At the DFT (r2SCAN) level, BaAgScSe2S (space group Cmcm) shows a convex hull distance ΔE_hull of 35 meV/atom, a cohesive energy per atom of 4.52 eV atom⁻¹ and a calculated density of 5.42 g/cc.